Computed values

We ran r²SCAN on Pr2WC2 (P42/mnm) and found that its unscreened Drude ħω_p is 2.38 eV, its minimum Drude plasma frequency over polarization directions is 1.48 eV, its fraction of incident sunlight absorbed by an opaque specimen is 49 %, its daylight transmittance of a 10 nm film is 31 % and its average imaginary part of the interband relative permittivity (800–2500 nm) is 32.

When the (11-21) surface of Sc2Au4ZnAl (P-3m1) is calculated with r²SCAN, the electron work function is 4.16 eV.

We ran r2SCAN+rVV10 on Na4HgBr4 (I4/m) and found that its Br quadrupolar coupling magnitude is 8.35 MHz and its Br NQR frequency ν_NQR (highest line) is 4.28 MHz.

We ran r2SCAN with HSE06 band edges on K on Ba's site in Ba2ZrTiO6 (Fm-3m) (in the growth that favours it most) and found that its formation energy E_f of the defect with charge +1 for a Fermi level at the top of the valence band is 1.32 eV and its formation energy E_f of the defect with charge -1 for a Fermi level at the top of the valence band is 1.86 eV.

We ran HSE06 + SOC on ordered MgGeAs1.5P0.5 (C2) and found that its 900 K intrinsic carrier concentration is 7.8e+14 cm^-3.

When C11H8IN3O2 (P-1) is calculated with r2SCAN + SOC, the spin-orbit-induced spin splitting in the valence band is 0.00 meV, the k-linear spin-splitting coefficient of the valence band is 0.00 eV Å, the spin splitting of the conduction band is 0.00 meV and the k-linear conduction-band spin-splitting coefficient is 0.00 eV Å.

When Tl3PdF6 (I4/m) is calculated with HSE06, the calculated E_gap is 1.98 eV.

When LaYMn4Si4 (Cmmm) is calculated with GGA-PBEsol, the V/N is 15.8 Å³ per atom.